Computed values

We ran r2SCAN+rVV10 shifted to the HSE06 gap on AlF4In [C2/m] and found that its n (λ = 589 nm, E at 24° to a) is 1.68, its refractive index (589 nm, 17° from c) is 1.80 and its refractive index along the b axis at 589 nm is 2.40.
We ran r2SCAN shifted to the HSE06 gap on RhGeF6 [P-1] and found that its n (λ = 589 nm, E at 55° to a) is 1.58, its principal refractive index at 589 nm (33° from b) is 1.62 and its refractive index (589 nm, 49° from c) is 1.64.
We ran r2SCAN shifted to the HSE06 gap on Ca2MgAl2Si3O12 [P-1] and found that its refractive index (589 nm, 45° from c) is 1.67, its n (λ = 589 nm, E at 48° to a) is 1.69 and its refractive index (589 nm, 46° from c) is 1.70.
We ran r2SCAN+rVV10 shifted to the HSE06 gap on Pb4(CO3)Cl6·H2O [P21/m] and found that its refractive index (589 nm, 38° from c) is 2.13, its refractive index along the b axis at 589 nm is 2.18 and its n (λ = 589 nm, E at 40° to a) is 2.20.
When Ba9Ta2(N3)N9 [P-1] is calculated with r2SCAN shifted to the HSE06 gap, the principal refractive index at 589 nm (33° from b) is 2.51, the n (λ = 589 nm, E at 19° to a) is 2.63 and the refractive index (589 nm, 18° from c) is 2.74.
When BiNaO6Si2 [C2/c] is calculated with r2SCAN shifted to the HSE06 gap, the n (λ = 589 nm, E at 34° to a) is 1.79, the refractive index along the b axis at 589 nm is 1.80 and the refractive index (589 nm, 47° from c) is 1.88.
When LiAc3Mn2O9 [P-3m1] is calculated with r2SCAN+U shifted to the HSE06 gap, the refractive index for 589 nm light polarised normal to the c axis is 2.34 and the index of refraction along c at a wavelength of 589 nm is 2.33.
When C15H10N2O [P-1] is calculated with r2SCAN+rVV10 shifted to the HSE06 gap, the refractive index at 589 nm nearly normal to the bc plane is 1.70, the principal refractive index at 589 nm (43° from b) is 1.83 and the refractive index (589 nm, 41° from c) is 2.15.
We ran r2SCAN+U+rVV10 shifted to the HSE06 gap on Cl8Cu2MoTl [P-1] and found that its n (λ = 589 nm, E at 48° to a) is 1.60, its refractive index (589 nm, 38° from c) is 1.85 and its principal refractive index at 589 nm (33° from b) is 2.07.
We ran r2SCAN+rVV10 shifted to the HSE06 gap on C25H20Cl4O8S4Si [I-4] and found that its refractive index for 589 nm light polarised normal to the c axis is 1.82 and its index of refraction along c at a wavelength of 589 nm is 1.83.
When CuNa2P [Cmcm] is calculated with r2SCAN shifted to the HSE06 gap, the n_a(589 nm) is 2.71, the refractive index along the b axis at 589 nm is 3.73 and the index of refraction along c at a wavelength of 589 nm is 2.85.
We ran r2SCAN+rVV10 shifted to the HSE06 gap on Cl5Hg2Li [P1] and found that its refractive index (589 nm, 25° from c) is 1.81, its principal refractive index at 589 nm (28° from b) is 1.95 and its n (λ = 589 nm, E at 40° to a) is 2.09.
We ran r2SCAN shifted to the HSE06 gap on BS3Tl [Cc] and found that its n (λ = 589 nm, E at 3° to a) is 2.48, its refractive index along the b axis at 589 nm is 2.54 and its 589 nm index of refraction with vibration direction nearly normal to (001) is 2.70.
We ran r2SCAN+rVV10 shifted to the HSE06 gap on C15H11IO2S [P-1] and found that its n (λ = 589 nm, E at 19° to a) is 1.66, its principal refractive index at 589 nm (35° from b) is 1.98 and its refractive index (589 nm, 25° from c) is 2.34.
We ran r2SCAN shifted to the HSE06 gap on ErHPo [P-6m2] and found that its refractive index for 589 nm light polarised normal to the c axis is 3.62 and its index of refraction along c at a wavelength of 589 nm is 3.86.
When Ca2O3Zn [Immm] is calculated with r2SCAN shifted to the HSE06 gap, the n_a(589 nm) is 1.97, the refractive index along the b axis at 589 nm is 1.96 and the index of refraction along c at a wavelength of 589 nm is 1.94.
When Br8KMn2Sn [P-3] is calculated with r2SCAN+U+rVV10 shifted to the HSE06 gap, the refractive index for 589 nm light polarised normal to the c axis is 2.16 and the index of refraction along c at a wavelength of 589 nm is 1.57.
We ran r2SCAN+rVV10 shifted to the HSE06 gap on C8H6Br2O4 [P21/c] and found that its n (λ = 589 nm, E at 58° to a) is 1.91, its refractive index (589 nm, 27° from c) is 2.17 and its refractive index along the b axis at 589 nm is 2.32.
When Cs3PmPr2Se6 [C2/m] is calculated with r2SCAN+rVV10 shifted to the HSE06 gap, the index of refraction at 589 nm for light polarized perpendicular to the ab-plane is 2.36, the refractive index along the b axis at 589 nm is 2.49 and the n_a(589 nm) is 2.49.
We ran r2SCAN+rVV10 shifted to the HSE06 gap on C18H18N4O10S2 [P-1] and found that its principal refractive index at 589 nm (42° from b) is 1.63, its n (λ = 589 nm, E at 32° to a) is 1.88 and its refractive index (589 nm, 41° from c) is 2.01.
When NiO6RhSr2 [P21/c] is calculated with r2SCAN+U shifted to the HSE06 gap, the n (λ = 589 nm, E at 49° to a) is 2.84, the refractive index along the b axis at 589 nm is 3.38 and the refractive index (589 nm, 14° from c) is 3.49.
We ran r2SCAN shifted to the HSE06 gap on ScIn3S6 [R3] and found that its refractive index for 589 nm light polarised normal to the c axis is 3.02 and its index of refraction along c at a wavelength of 589 nm is 2.99.
When C16H15ClN2O6 [P-1] is calculated with r2SCAN+rVV10 shifted to the HSE06 gap, the principal refractive index at 589 nm (38° from b) is 1.52, the refractive index (589 nm, 23° from c) is 1.99 and the n (λ = 589 nm, E at 43° to a) is 2.02.
We ran r2SCAN shifted to the HSE06 gap on Cu2ErO2PrS2 [P4mm] and found that its refractive index for 589 nm light polarised normal to the c axis is 2.69 and its index of refraction along c at a wavelength of 589 nm is 2.54.
When Ag2NaRb3Sb2 [Pm] is calculated with r2SCAN+rVV10 shifted to the HSE06 gap, the refractive index (589 nm, 36° from c) is 2.95, the n (λ = 589 nm, E at 49° to a) is 3.92 and the refractive index along the b axis at 589 nm is 4.18.
We ran r2SCAN+rVV10 shifted to the HSE06 gap on Ce2LiRb3S6 [C2/m] and found that its index of refraction at 589 nm for light polarized perpendicular to the ab-plane is 2.29, its refractive index along the b axis at 589 nm is 2.60 and its n_a(589 nm) is 2.60.
When BiGaPd2Zr2 [I-42d] is calculated with r2SCAN shifted to the HSE06 gap with spin–orbit coupling, the refractive index for 589 nm light polarised normal to the c axis is 5.06 and the index of refraction along c at a wavelength of 589 nm is 5.49.
When Hf3Se8Ti [R-3m] is calculated with r2SCAN+rVV10 shifted to the HSE06 gap, the refractive index for 589 nm light polarised normal to the c axis is 4.89 and the index of refraction along c at a wavelength of 589 nm is 3.44.
We ran r2SCAN shifted to the HSE06 gap on AgPuO3 [Pnma] and found that its n_a(589 nm) is 3.35, its refractive index along the b axis at 589 nm is 3.24 and its index of refraction along c at a wavelength of 589 nm is 3.28.
When C26H34N2O4 [P-1] is calculated with r2SCAN+rVV10 shifted to the HSE06 gap, the refractive index (589 nm, 56° from c) is 1.60, the n (λ = 589 nm, E at 19° to a) is 2.00 and the principal refractive index at 589 nm (32° from b) is 2.28.
When K3La3PaS8 [R-3m] is calculated with r2SCAN+rVV10 shifted to the HSE06 gap, the refractive index for 589 nm light polarised normal to the c axis is 2.21 and the index of refraction along c at a wavelength of 589 nm is 2.00.
When LiSrN [P42/mmc] is calculated with r2SCAN shifted to the HSE06 gap, the refractive index for 589 nm light polarised normal to the c axis is 2.56 and the index of refraction along c at a wavelength of 589 nm is 3.02.